DFT results

According to DFT-r2SCAN, ScW in Fd3̄m, No. 227 has a net magnetic moment per formula unit of 0.00 μB.
According to DFT-r2SCAN, NiHf₂S₄ in Cm, No. 8 has a magnetic moment of 0.00 μB per formula unit.
According to DFT-r2SCAN, Hf₃TlC₂ in P6₃/mmc, No. 194 has a net moment of 0.00 μB/formula unit.
At the OFR2 level, YCo₂GeAs in Fmm2, No. 42 (remark: another spin order may be lower) shows a net moment of 1.36 μB/formula unit.